With r²SCAN shifted to the HSE06 gap, we obtain for Rb2PuSi3O9 [P63/m] a refractive index n (λ → ∞) of 1.62, an optical dielectric constant of 2.63, a real refractive index (589 nm) of 1.64, a birefringence in the long-wavelength limit of 0.042, a birefringence Δn at 589 nm of 0.048 and a V-number of 53.

Calculations on orthorhombic indium orthophosphate [C2221] with DFT (r2SCAN) yield an effective mass of electrons of 0.51 m_0.

Calculations on monoclinic Ag2V2O7 [C2/m] with DFT (r2SCAN) yield a band gap pressure coefficient of -28.8 meV/GPa, a theoretical hydrostatic deformation potential of the gap (dE_g/dlnV) of 1.59 eV, a theoretical V(∂E_g^dir/∂V) of 1.20 eV, a logarithmic derivative of the magnetic moment with respect to volume of 0.51 and a modulus of hydrostatic compression of 55.1 GPa.

Calculations on hexagonal BaZnGe [P-6m2] with DFT (r2SCAN) yield a volume-normalized absorption cross section of a small nanosphere in water (400–700 nm) of 13 μm²/μm³ and a volume-normalized absorption cross section of a small nanosphere in water (700–1350 nm) of 4.1 μm²/μm³.

Calculations on the point defect Si_As in zircon-type yttrium orthoarsenate with r²SCAN with HSE06 band edges (remark: further charges may be stable) yield a number of unpaired electrons in the 0 charge state of 1 and a number of unpaired electrons in the -1 charge state of 0.00.

With DFT (r2SCAN), we obtain for orthorhombic Zr2PdCu [Amm2] a Zr 4d partial density of states at the Fermi level per eV per Zr atom of 1.04, a Pd 4d partial density of states at the Fermi level per eV per Pd atom of 0.17 and a Cu 3d partial density of states at the Fermi level per eV per Cu atom of 0.13.

Calculations on chalcopyrite CuGaTe2 [I-42d] (-1.5% uniaxial strain along [100]) with DFT (LDA) yield an effective mass of electrons of 0.04 m_0.

Calculations on orthorhombic Sr3SiO [Pnma] with rMS-RPBEl (remark: doubtful: it includes the strain energy of another functional's geometry) yield a formation enthalpy of -1.24 eV/atom.

With r²SCAN+rVV10 with HSE06 band edges, we obtain for Pa-3 SrN2O6(111) on R3m InSe(0001) a valence-band offset (SrN2O6 minus InSe) of -4.22 eV and a conduction-band offset (SrN2O6 minus InSe) of 0.44 eV.

Calculations on triclinic Sr2B2S5 [P1] with r²SCAN+rVV10 yield a hole effective mass m_h* at 3° to the [011] axis of 0.52 m_0, a hole effective mass m_h* at 20° to the [110] axis of 2.0 m_0 and a hole eff. mass (28° from bc-plane normal) of 4.8 m_0.

With r²SCAN+rVV10, we obtain for NaAlTe2 [I4/mcm] a valence-band separation E_v1 − E_v2 of 0.27 eV.

Calculations on Co-Hf-Zr amorphous alloy (20 at.% Hf and 9 at.% Zr, balance Co) with DFT (r2SCAN) (remark: a learned potential made the glass) yield a specific mass of 10.3 g/cm^3.

With r²SCAN+rVV10, we obtain for monoclinic La4PtSeS2 [P2/m] a minimum La–S interatomic distance of 2.92 Å, a minimum La–Pt interatomic distance of 2.93 Å and a minimum La–Se interatomic distance of 3.02 Å.

With r²SCAN+rVV10, we obtain for monoclinic TlBa2LaSe4 [P2/m] an E_hull of 56 meV/atom, a cohesive energy of the solid of 4.70 eV/atom, a volumetric mass density of 5.80 g/cm^3 and a formation energy with SOC of -1.949 eV/atom.

Calculations on hexagonal La4MnOSe6 [P63mc] with DFT (r2SCAN) yield a shear modulus of 29.0 GPa, an E-modulus of 76.1 GPa, a Poisson ratio of 0.31, a volumetric mass density of 6.16 g/cm^3, a modulus of hydrostatic compression of 67.4 GPa and a universal elastic anisotropy index of 0.08.

With rVV10, we obtain for the point defect V_S^{×} (site 1 of 2) in trigonal TiMo3S2Te6 [P3m1] (36-atom host supercell, chemical potentials taken from the elemental phases) (remark: doubtful: a reported test of magnetic order or of stability may not show what is said of it) a formation energy of 2.91 eV.

Calculations on cubic Pd2CuGe [Fm-3m] with BEEF-vdW yield an electronic density of states near the Fermi level (within about 0.2 eV) of 0.514 states/eV per atom, a Fermi-surface average of v_F of 6.579 10⁵ m/s, a polycrystalline shear modulus in the Voigt-Reuss-Hill approximation of 17.86 GPa, a Hill-averaged Young's modulus of 51.24 GPa, an elastic constant C11 of 133.0 GPa and an elastic constant C12 of 130.3 GPa.

With r²SCAN+rVV10 shifted to the HSE06 gap, we obtain for orthorhombic Na2LiBr3 [Immm] a direct absorption edge (α = 1 μm⁻¹) of 5.66 eV, a theoretical optical absorption onset relative to E_g of 0.03 eV, a direct absorption edge (α = 10 μm⁻¹) of 6.40 eV, a direct absorption coefficient at 589 nm of 0.00 per μm and a maximum theoretical PV efficiency for a 0.5-micrometer-thick absorber (direct absorption only) of 0.0 %.

Calculations on a randomly mixed alloy of AlNb0.35Ta0.65O4 [C2/m] with hybrid DFT (HSE06) yield a theoretical energy gap including spin-orbit interaction of 5.37 eV, a theoretical min. direct gap of 5.65 eV and a theoretical bandgap bowing coefficient b of 0.79 eV.

With rev-vdW-DF2, we obtain for a 2D form of monoclinic SnGeBi4Te8 [Cm] (1-layer) (remark: doubtful: the gap is so narrow that the bands may be inverted) a directionally averaged hole effective mass (harmonic mean) of 0.363 m_0.

With r²SCAN+U, we obtain for SrMnO(BO3) [Pnma] a B_0 of 114 GPa.

With DFT (r2SCAN), we obtain for tetragonal NdInOSe2 [P4/nmm] (pressurized to 3 GPa) an electronic density of states near the Fermi level (within about 0.2 eV) of 0.905 states/eV per atom, an electron spin polarization in an energy window around E_F of 95.33 % and a highest spin moment of any atom of 2.708 μB.

With hybrid DFT (HSE06), we obtain for cubic YNiAu4 [F-43m] a theoretical band-gap energy of 0.00 eV.

With DFT (r2SCAN), we obtain for tetragonal strontium hexafluoroarsenate [I-42d] a position of the strongest Raman peak of 653 1/cm, a percentage of the total Raman spectral area in the strongest line of 47, a scattering efficiency of the strongest Raman line of 34 ×10⁻⁹ per cm per sr, a differential Raman cross section per unit volume summed over all lines of 71 ×10⁻⁹ per cm per sr and a directionally averaged high-frequency permittivity of 1.76.

With r²SCAN+rVV10, we obtain for triclinic AgBi2Te4 [P1] a formation enthalpy of -0.19 eV/atom.

With r²SCAN+rVV10, we obtain for BaCaHgTe3 [Cmcm] a volume per atom of 34.0 Å3/atom.

With DFT (r2SCAN), we obtain for Hf4ZrRh [P4/mmm] a B_0 of 120 GPa.

Calculations on monoclinic SnH5C2PO3 [Cc] with r²SCAN+rVV10 and r²SCAN yield a position of the strongest Raman peak of 3009 1/cm, a percentage of the total Raman spectral area in the strongest line of 20, a scattering efficiency of the strongest Raman line of 140 ×10⁻⁹ per cm per sr, a differential Raman cross section per unit volume summed over all lines of 710 ×10⁻⁹ per cm per sr and a directionally averaged high-frequency permittivity of 2.96.

With r²SCAN+U, we obtain for monoclinic YMnF5 [C2/c] a phonon cut-off frequency ν_max of 607 1/cm, a highest longitudinal-optic mode frequency at the Brillouin zone centre of 607 1/cm, an average phonon frequency of 241 1/cm, a θ_D (from mean phonon frequency) of 462 K, a largest frequency gap in the phonon band structure of 0 1/cm and a phonon zero-point energy E_ZP of 44.8 meV/atom.

With DFT (r2SCAN), we obtain for Li2BeTiO4 [I-4] a valence-band separation E_v1 − E_v2 of 0.08 eV.

Calculations on tetragonal Mn2Ni3Sn2 [P-4m2] with DFT (r2SCAN) yield a shear modulus of 53 GPa and an E-modulus of 139 GPa.

With r²SCAN+rVV10, we obtain for TeO2 [C2/c] an effective mass of electrons of 0.53 m_0.